Computed values

[rVV10] PtSnSeS2 (space group C2/m): wavenumber of the lowest-lying optical phonon at the Brillouin zone centre (negative if imaginary) = 26.03 cm^-1